First-principles data

## Br₃Ca₃P in No. 221
PBEsol results
compression modulus: 40 GPa

## CoGePt in No. 156
SevenNet-l3i5 (machine-learned potential) results
compression modulus: 168 GPa